## VSiP [P4/nmm]
DFT (LDA) results
crystallographic density D_x: 4.80 g/cm3
Fermi-level density of states: 0.18 per eV per atom

## Ba2Cd2P2Te [R-3m]
r2SCAN+rVV10 results
crystallographic density D_x: 5.47 g/cm3
energy relative to competing phases: 41 meV/atom
atomization energy per atom: 3.49 eV atom⁻¹

## La2MgSn2 [P4/mbm]
DFT (r2SCAN) results
crystallographic density D_x: 5.90 g/cm3
energy relative to competing phases: -6 meV/atom
atomization energy per atom: 4.02 eV atom⁻¹
Fermi-level density of states: 0.43 per eV per atom

## Lu3Pd3GeAs2 [P3m1], no spin
DFT (r2SCAN) results
crystallographic density D_x: 9.60 g/cm3
atomization energy per atom: 4.92 eV atom⁻¹
Fermi-level density of states: 0.266 per eV per atom